Simulation summary

When AlCr2Sn4Ti4 (Immm, orthorhombic) is calculated with PBE, the volume of the unit cell is 820.6 Å³ and the number of atoms in the cell is 44.